Calculated properties

Q: What does PET-OMat-S (machine-learned potential) give for cubic HfAuAl (space group #216)?
A: The unit cell volume (12 atoms) is 247.9 Å³.

Q: What does SevenNet-l3i5 (machine-learned potential) give for monoclinic TaNbAsP (space group #8)?
A: The unit cell volume is 407.3 Å³ and the number of formula units Z is 6.

Task: estimate the DFT (r2SCAN) result for rhombohedral Li2SrCa2O4 (space group #160).
Answer: unit cell volume (hexagonal axes) 342.9 Å³, number of formula units Z 3 and volume per atom 12.70 Å³

Q: What does LDA+U give for Cs3VO4 (space group I-42m)?
A: The unit cell volume (Z = 2) is 377.4 Å³ and the volume per atom is 23.59 Å³.